{"formula": "CaScSb", "sg": "I4/mmm", "xc": "r²SCAN", "unit-cell volume (12 atoms) [Å³]": 332.5}
{"formula": "Al2RhRu", "sg": "P4/mmm", "xc": "PET-MAD-S 1.6 (machine-learned potential)", "unit cell volume (Z = 1) [Å³]": 52.98}
{"formula": "Ba5Al5Ge", "sg": "P-6m2", "xc": "r²SCAN", "volume of the unit cell [Å³]": 346.5, "number of formula units Z": 1, "volume per atom [Å³]": 31.50}
{"formula": "CTa3", "sg": "R-3m", "xc": "r²SCAN", "unit-cell volume (hexagonal axes, 12 atoms) [Å³]": 180.7, "volume per atom [Å³]": 15.06}
{"formula": "Ni6Sc4TiV", "sg": "C2/m", "xc": "BEEF-vdW", "volume of the unit cell (24 atoms) [Å³]": 363.8, "volume per atom [Å³]": 15.16}
{"formula": "MoO6RhSr2", "sg": "I4/m", "xc": "r2SCAN+U", "unit cell volume [Å³]": 247.0, "number of formula units Z": 2}
{"formula": "NiRaSi", "sg": "C2/m", "xc": "r²SCAN", "conventional cell volume [Å³]": 315.5, "number of formula units Z": 4}
{"formula": "Ag6STeI2", "sg": "C2", "xc": "PBE", "unit-cell volume (20 atoms) [Å³]": 537.6}
{"formula": "As15Cd7MoSe", "sg": "P1", "xc": "r2SCAN+rVV10", "unit-cell volume [Å³]": 592.8, "number of atoms in the cell": 24}
{"formula": "C6RuSi4Zr", "sg": "Pmm2", "xc": "PBEsol", "cell volume V [Å³]": 137.4, "number of formula units Z": 1, "volume per atom [Å³]": 11.45}
{"formula": "HgIn2Mg2Si", "sg": "Pm", "xc": "PBEsol", "unit cell volume [Å³]": 262.4, "number of formula units Z": 2}
{"formula": "S2Sc3Te2", "sg": "C2/m", "xc": "r²SCAN", "unit cell volume [Å³]": 333.5, "number of formula units Z": 2}